rhombohedral TlNbF$_{6}$ (#148) by r²SCAN → energy above hull 27 meV/atom, cohesive energy 4.80 eV/atom, density 4.43 g/cm³, formation energy with spin-orbit coupling -3.047 eV/atom
Nb2Mo2C3 (C2/m) by r²SCAN → states at Fermi level 0.471 per eV per atom